Computed values

When AlBN2 (R3m) is calculated with DFT (PBEsol), the lowest optical phonon at the zone centre (negative if imaginary) is 302.0 cm⁻¹, the mean electronic relative permittivity is 4.834, the long-wavelength refractive index (mean over directions) is 2.199 and the birefringence (extraordinary less ordinary index) is -0.013.
We ran GAM on CaTlO6I (P312) and found that its lowest optical phonon at the zone centre (negative if imaginary) is 59.59 cm⁻¹, its mean electronic relative permittivity is 3.917 and its long-wavelength refractive index (mean over directions) is 1.979.
We ran PET-MAD-S 1.6 (machine-learned potential) on Sr2SH2 (I4/mmm) and found that its lowest optical phonon at the zone centre (negative if imaginary) is 100.5 cm⁻¹.
When NaRhSe2 (R-3m) is calculated with r2SCAN meta-GGA, the lowest optical phonon at the zone centre (negative if imaginary) is 119.8 cm⁻¹.
When D019 WCo3 (P6_3/mmc) (+3% equibiaxial strain in (10-10)) is calculated with CHGNet 0.3.0 (machine-learned potential), the lowest optical phonon at the zone centre (negative if imaginary) is 77.90 cm⁻¹.
We ran r2SCAN meta-GGA on ordered Mo0.75W0.25O3 (Cm) (P = 4 GPa) and found that its lowest optical phonon at the zone centre (negative if imaginary) is -100.4 cm⁻¹, its mean electronic relative permittivity is 5.320 and its long-wavelength refractive index (mean over directions) is 2.307.
When SrCa2Se3 (P-3m1) is calculated with MACE-MPA-0+D3(BJ) (machine-learned potential), the lowest optical phonon at the zone centre (negative if imaginary) is 83.80 cm⁻¹.
When double perovskite Sr2AlTaO6 (Fm-3m) is calculated with r2SCAN meta-GGA, the lowest optical phonon at the zone centre (negative if imaginary) is 47.20 cm⁻¹, the mean electronic relative permittivity is 4.016, the long-wavelength refractive index (mean over directions) is 2.004 and the birefringence (extraordinary less ordinary index) is 0.000.